Simulation summary

We ran PET-OMAD-S+D3(BJ) (machine-learned potential) on cinnabar (HgS) (P3221) (+1% biaxial strain in the (0001) plane) and found that its lowest optical phonon at the zone centre (negative if imaginary) is 35.54 cm⁻¹.

We ran r²SCAN on Sc3ZrSn2 (Cmmm) and found that its sizes of spin moments (with spin-orbit coupling, Zr) is 0.68 μB and its net spin moment (with spin-orbit coupling) is 2.15 μB per formula unit.